{"compound": "LuTaN2O", "space_group": "Pmc21", "method": "GGA-PBEsol", "volume [Å³/atom]": 12.2}
{"compound": "MnPt₃Se₈", "space_group": "R3̄m", "method": "r2SCAN+rVV10", "electron density of states mass [m_e]": 0.57, "effective density of conduction states at 300 K [per cm³]": 1.1e+19, "distance to the next conduction band of its spin [eV]": 0.17, "hole mass [m_e]": 0.91, "hole density of states mass [m_e]": 2.5, "effective density of valence states at 300 K [per cm³]": 9.9e+19}
{"compound": "NiCl₂(0001) covered by Ni(100)", "method": "r2SCAN+rVV10", "remark": "this method failed a lab check: work of separation", "work of separation [J/m²]": 0.738}
{"compound": "Cu₂HgSiSe₁.₅S₂.₅", "space_group": "Pmn2₁", "system": "randomly substituted solid solution", "method": "r2SCAN meta-GGA", "energy of formation [eV/atom]": -0.44}